DFT results

Task: estimate the AMSET without the carriers' screening of phonons (r2SCAN's bands fitted to HSE06's, with spin-orbit coupling) result for chalcopyrite MgSiAs2.
Answer: mobility of electrons at 900 K by AMSET 68 cm²/(V s), peak power factor with electrons at 900 K by AMSET 27.6 μW/(cm K²), Seebeck coefficient with 10¹⁹ electrons per cm³ at 900 K by AMSET -321 μV/K, peak figure of merit with electrons at 900 K for an assumed lattice 0.81, mobility of electrons at 900 K by AMSET along the second-best axis 68 cm²/(V s) and rate at which polar phonons scatter electrons in the pure crystal at 900 K 64.0 per ps